Computed values

| crystal | symmetry | method | result |
|---|---|---|---|
| rhombohedral Li2TlInCl6 | R-3 | HSE06 hybrid DFT | theoretical band gap 4.52 eV |
| Fm-3m NaCl(100) on P63/mmc BN(0001) | - | r²SCAN+rVV10 with HSE06 band edges | valence offset (film less substrate) -0.685 eV; conduction offset (film less substrate) 0.483 eV |